orthorhombic Ge2SbP3 in Pnma by r²SCAN -> cell volume 589.9 Å³, number of formula units Z 4
cubic Cu3AsS4 in P-43m by r²SCAN-L -> cell volume 147.5 Å³, number of atoms in the cell 8
triclinic BiSc2Se5 in P-1 by r²SCAN+rVV10 -> cell volume 831.4 Å³, number of atoms in the cell 32
Nb5Pd2 in I4/mmm by r²SCAN+rVV10 -> cell volume (14 atoms) 237.9 Å³, volume per atom 16.99 Å³
monoclinic YSc5Ni2Zn4 in C2/m by r²SCAN -> cell volume 433.4 Å³, number of formula units Z 2, volume per atom 18.06 Å³
tetragonal GeS2 in I-42d by MACE-MPA-0 (machine-learned potential) -> cell volume 304.1 Å³, number of formula units Z 4, volume per atom 25.34 Å³
cubic CdHg3S4 in P-43m by MACE-MPA-0 (machine-learned potential) -> cell volume 215.4 Å³, number of atoms in the cell 8
tetragonal HfRu2Si2 in I4/mmm by PBEsol -> cell volume 151.7 Å³, number of formula units Z 2